First-principles data

monoclinic Cu2Au8Ga (No. 12) / r2SCAN meta-GGA / volume-normalized absorption cross section of a small nanosphere in water (400–700 nm) 26 μm²/μm³ / volume-normalized absorption cross section of a small nanosphere in water (700–1350 nm) 2.1 μm²/μm³
orthorhombic Y2RhAu (No. 38) / r2SCAN meta-GGA / volume-normalized absorption cross section of a small nanosphere in water (400–700 nm) 18 μm²/μm³ / volume-normalized absorption cross section of a small nanosphere in water (700–1350 nm) 6.1 μm²/μm³